r²SCAN run on Th2Ge2SiTe (Ama2) finished: net magnetic moment μ = 0.00 μ_B/atom
r²SCAN+U run on CaFeP2O7 (P21/c) finished: net magnetic moment μ = 0.00 μ_B/atom
r²SCAN run on Cr1 O6 Pa1 Y1 (P312) finished: net magnetic moment μ = 0.00 μ_B/atom
r²SCAN run on C1 Cu1 Fe1 (C2/m) (remark: the magnetic order is undecided) finished: net magnetic moment μ = 0.90 μ_B/atom
r²SCAN run on O14 S2 Te2 Yb2 Zn1 (P-1) finished: net magnetic moment μ = 0.10 μ_B/atom
vdW-DF2 run on lacunar spinel AlV4S8 (F-43m) finished: net magnetic moment μ = 0.38 μ_B/atom
r²SCAN run on Au1 Ba2 Ca1 O6 (Fm-3m) finished: net magnetic moment μ = 0.10 μ_B/atom
r²SCAN+U run on Ba3MnSb2O9 (C2/c) finished: net magnetic moment μ = 0.00 μ_B/atom